compound; symmetry; functional; result
triclinic C10H16N4O8P2; P-1; r2SCAN+rVV10; "average C Bader charge 0.31 e; average H Bader charge 0.41 e; average P Bader charge 3.87 e; average O Bader charge -1.51 e; average N Bader charge -1.30 e"
orthorhombic Ta3Ru2Pt; Cmmm; r2SCAN; "average Ta Bader charge 1.18 e; average Ru Bader charge -1.08 e; average Pt Bader charge -1.38 e"
L12 HfPt3; Pm-3m; r2SCAN; "average Hf Bader charge 2.01 e; average Pt Bader charge -0.67 e"
monoclinic Na4Ca2SiAs4; Cc; r2SCAN+rVV10; "average Na Bader charge 0.81 e; average Ca Bader charge 1.41 e; average Si Bader charge 1.06 e; average As Bader charge -1.78 e"